First-principles data

With r²SCAN, we obtain for MgAg14Ge [Amm2] a unit-cell volume (32 atoms) of 555.5 Å³ and a volume per atom of 17.36 Å³. Calculations on 27R-SiC [R3m] with GGA-PBEsol yield a unit cell volume (hexagonal axes) of 558.9 Å³ and a number of formula units Z of 27. With HSE, we obtain for Al2PAs [P1] a unit cell volume of 345.9 Å³ and a number of atoms in the cell of 16. With EAM (force field), we obtain for FeCoPtNi [Pmmm] a cell volume of 46.92 Å³ and a number of formula units Z of 1.